Calculated properties

Within hybrid DFT (HSE06), Ag2MnPbTe4 (I-42m) (remark: another spin order may be lower) is found to have a magnetic moment of 4.98 μB/formula unit.